Simulation summary

| crystal | space group | theory | result |
|---|---|---|---|
| CuGaSn | P4/nmm | r2SCAN+SOC | volume of the unit cell (Z = 2) 114.0 Å³; volume per atom 19.00 Å³ |
| K₂AcLaTe₄ | P2/m | r2SCAN+D3(BJ) | unit-cell volume (8 atoms) 316.6 Å³ |